Compound  Symmetry  Theory  Remark  Magnetic moment [μB/formula unit]
Ca<sub>2</sub>CuNiN<sub>2</sub>  P4<sub>2</sub>/mnm, No. 136  r²SCAN  -  1.00
Ti<sub>2</sub>FePd<sub>9</sub>  P4/mmm, No. 123  PBEsol  other calculations of this phase find no net moment  4.46
Fe<sub>3</sub>Ga<sub>5</sub>O<sub>12</sub>  P-6m2, No. 187  r²SCAN  -  0.00
rhombohedral neodymium aluminate  -  r²SCAN  4f moments left out  0.00
A15 Nb<sub>3</sub>Au  -  vdW-DF3-opt2  -  0.00
LaScTeO6  P312  r²SCAN  -  0.00
CdZn4Te5  P3m1  HSE06  -  0.00
K<sub>3</sub>GaS<sub>3</sub>  P2<sub>1</sub>/c, No. 14  r²SCAN  -  0.00
BaLa<sub>8</sub>  I4/mmm, No. 139  r2SCAN+rVV10  -  0.00
NaPt<sub>2</sub>Be  P6<sub>3</sub>/mmc, No. 194  r2SCAN+rVV10  -  0.00
PtGa2  P4/n  r²SCAN  -  0.00
V<sub>2</sub>GaS<sub>4</sub>  Fd-3m, No. 227  r²SCAN  not the ground state  4.93
KVP2O7  P21/c  r2SCAN+U  -  2.00
FeCo<sub>4</sub>Ir  P4/mmm, No. 123  r²SCAN  -  11.7
MnSb<sub>2</sub>O<sub>6</sub> (manganese antimonate)  P-31m, No. 162  PBE  -  0.00
Fe6AlGaSi4  P6/mmm, no. 191  HISS  another spin order may be lower  13.38